DFT results

[r2SCAN+rVV10] Ti2NbS6 in C2/m: mean Bader charge (Ti) = 1.82 e, mean Bader charge (Nb) = 1.93 e, mean Bader charge (S) = -0.93 e
[r2SCAN+rVV10] hexagonal AlN(101̄0) grown on rock-salt NaI(100): work of separation = 0.43 J/m², shortest distance across = 2.47 Å, interface dipole = 0.64 eV
[r2SCAN+U] WMnCeNaO₆ in R3m, No. 160: electron density of states mass = 7.1 m_e, effective density of conduction states at 300 K = 4.8e+20 per cm³, distance to the next conduction band of its spin = 0.06 eV, hole mass = 0.96 m_e, hole density of states mass = 2.1 m_e, effective density of valence states at 300 K = 7.8e+19 per cm³
[r²SCAN] intermetallic Mg₂RuGa₆ in P3̄m1, No. 164: volume = 17.1 Å³ per atom
[r2SCAN+rVV10] magnesium indium aluminum telluride MgInAlTe₄ in I4̄, No. 82: volume = 33.5 Å³ per atom
[r2SCAN+rVV10] TcO₃F in P2₁/c, No. 14: field gradient Vzz (Tc) = 7.84 ×10²¹ V/m², field gradient's asymmetry (Tc) = 0.70, quadrupole coupling size (Tc) = 24.5 MHz, highest NQR line (Tc) = 3.91 MHz, field gradient Vzz (F) = 10.1 ×10²¹ V/m², field gradient's asymmetry (F) = 0.82
[r²SCAN] thallium zinc tin fluoride Tl₂ZnSnF₆ in R3̄, No. 148: nearest neighbours (Zn–F) = 2.04 Å, nearest neighbours (Sn–F) = 2.37 Å, nearest neighbours (Tl–F) = 2.89 Å
[HSE] yttrium aluminum nitride YAl₃N₄ in Cm, No. 8, N-site C, Wyckoff site 2a, x = 0.57, y = 0, z = 0.27: emission width at 300 K (hole capture at charge -1) = 0.50 eV